First-principles data

S$_{8}$I (P$\bar{1}$, #2) by r2SCAN+rVV10 => density ρ 2.47 g/cm^3, formation energy ΔE$_{cp}$ relative to the most competing phases 18 meV/atom, cohesive energy 2.88 eV atom⁻¹
Yb$_{2}$O$_{2}$Se (P$\bar{3}$m1, #164) by r²SCAN => density ρ 9.13 g/cm^3, cohesive energy 5.44 eV atom⁻¹, D(E$_{F}$) 0.94 per eV per atom